DFT results

r2SCAN gives Li2NiH7 (Fm-3m) a volume of the unit cell of 248.0 Å³ and a number of atoms in the cell of 40.
PET-MAD-S 1.6+D3(BJ) (machine-learned potential) predicts that ZnAs2 (P21/c) has a volume of the unit cell of 545.6 Å³ and a number of formula units Z of 8.
SevenNet-l3i5 (machine-learned potential) gives Li2LaRhO4 (P2/m) a volume of the unit cell (Z = 1) of 96.68 Å³.
HSE06 predicts that CaCdPH (P63mc) has a volume of the unit cell (8 atoms) of 153.0 Å³ and a volume per atom of 19.12 Å³.
r2SCAN+rVV10 gives Ta2MoNi (P4/mmm) a volume of the unit cell (Z = 1) of 61.48 Å³.
PBE predicts that HgZn4Se4Te (Imm2) has a volume of the unit cell of 521.9 Å³, a number of formula units Z of 2 and a volume per atom of 26.10 Å³.
r2SCAN predicts that fluorite-type LuH2 (Fm-3m) has a volume of the unit cell of 124.5 Å³ and a number of formula units Z of 4.
r2SCAN predicts that Ca8Pd5Pt (I-4) has a volume of the unit cell of 683.5 Å³ and a number of formula units Z of 2.
LDA predicts that BiTaC2 (P6_3mc) has a volume of the unit cell of 142.8 Å³ and a number of atoms in the cell of 8.
LDA+U gives TaNbO5 (Pmc2_1) a volume of the unit cell of 168.3 Å³ and a number of formula units Z of 2.
PBEsol predicts that In3As2Sb (Immm) has a volume of the unit cell of 291.0 Å³ and a number of formula units Z of 2.
PBEsol predicts that Hg2SeTe (R3m) has a volume of the unit cell (hexagonal axes) of 380.7 Å³ and a number of formula units Z of 3.